DFT results

| compound | space group | method | net magnetization [μ_B/atom] |
|---|---|---|---|
| Li6TlIrO6 | R-3m | r2SCAN | 0.00 |
| Ti3MoMn4 | P4/mmm | r2SCAN | 0.00 |